* L12 Pt3Zr (space group Pm-3m): EAM (force field) volume of the conventional unit cell (Z = 1) 69.81 Å³, volume per atom 17.45 Å³
* rhombohedral RbGeF3 (space group R3c): PBEsol volume of the unit cell (hexagonal axes, Z = 6) 593.7 Å³
* monoclinic Cu2Pt8Mn (space group C2/m): r2SCAN cell volume (22 atoms) 320.8 Å³, volume per atom 14.58 Å³
* orthorhombic ZrLi2Rb2Se4 (space group C222): r2SCAN+rVV10 unit cell volume (Z = 2) 526.7 Å³
* rhombohedral NiSrF6 (space group R-3m): r2SCAN+U volume of the conventional unit cell (hexagonal axes, 24 atoms) 289.7 Å³
* monoclinic Ga4PAs3 (space group Cm): PBEsol volume of the conventional unit cell 351.7 Å³, number of formula units Z 2
* tetragonal Ca2LiPSe (space group P4/mmm): LAK unit cell volume (5 atoms) 133.0 Å³
* monoclinic PtFeSe4 (space group C2/m): r2SCAN+rVV10 unit cell volume (12 atoms) 242.3 Å³
* hexagonal Al5La (space group P6/mmm): r2SCAN unit cell volume (Z = 1) 119.9 Å³
* tetragonal Mn2HfP2 (space group I4/mmm): HSE06 unit cell volume 127.1 Å³, number of atoms in the cell 10
* Sr2GeO4 (space group P21/m): PBE cell volume 231.3 Å³, number of atoms in the cell 14
* hexagonal FeZn2BiO5 (space group P6_3/mmc): r2SCAN+U cell volume V (Z = 2) 233.6 Å³
* B3 beryllium monosulfide: r2SCAN volume of the unit cell 115.4 Å³, number of formula units Z 4
* tetragonal CuAsS2 (space group P-4m2): PET-OMat-S (machine-learned potential) conventional cell volume (Z = 1) 81.28 Å³, volume per atom 20.32 Å³
* Rb3KZn2Pb2 (space group Pm): PET-OMAD-S (machine-learned potential) cell volume 311.0 Å³, number of formula units Z 1, volume per atom 38.87 Å³
* cubic Ga3Ta (space group Pm-3m): PET-OMAD-S (machine-learned potential) volume of the conventional unit cell (Z = 1) 62.65 Å³
* tetragonal Ga2AgAsSe2 (space group I-4m2): LDA conventional cell volume (12 atoms) 278.0 Å³
* antifluorite dimagnesium plumbide: PBE0 cell volume 318.4 Å³, number of atoms in the cell 12
* LuScS2BrCl (space group Pmm2): HSE06+D3 unit cell volume (6 atoms) 159.3 Å³
* Mo3N2 (space group R3m): PET-OMat-S (machine-learned potential) cell volume V (hexagonal axes) 169.4 Å³, number of formula units Z 3
* monoclinic AuSb4 (space group P2_1/c): r2SCAN+rVV10 unit cell volume 283.6 Å³, number of formula units Z 2, volume per atom 28.36 Å³
* tetragonal Sn2LaMg (space group P4/mmm): PBEsol cell volume (Z = 1) 104.0 Å³
* tetragonal HgCd2BeTe4 (space group I-42m): PBEsol unit cell volume 491.3 Å³, number of formula units Z 2
* rhombohedral Cd5S2SeTe2 (space group R3m): LDA volume of the conventional unit cell (hexagonal axes, 30 atoms) 829.4 Å³